DFT results

Task: estimate the HSE06 result for S on O's site next to S on O's site in wurtzite ZnO (space group P63mc) (remark: the host may rearrange around S_O(+2)).
Answer: association energy (EF at the VBM, positive = bound) 0.74 eV

Q: What does r2SCAN+U give for MnRhZrO5 (space group P-1)?
A: The largest local moment is 3.73 μ_B, the saturation magnetisation μ_0M_s is 0.27 T, the magnitude of the spin polarisation P at the Fermi energy is 100 % and the energy of the lowest non-ferromagnetic order relative to the ferromagnetic state is -5 meV per magnetic atom.

Task: estimate the r2SCAN (on a learned potential's structures, which DFT didn't relax again where its forces were small, with any size correction from that potential's own relaxations) result for ThGeO4 (space group I41/a).
Answer: 3D migration barrier of interstitial H 0.576 eV

Task: estimate the r2SCAN result for RhPt6Cu2 (space group P42/mnm).
Answer: lightness (L*) 88, a* 0.00, yellowness (b*) 3 and colour coordinate C* (CIELAB) 3